Q: What does DFT-r2SCAN give for Li2FeO3 in C2/m?
A: The velocity of the slowest spin waves is 6.1 km/s.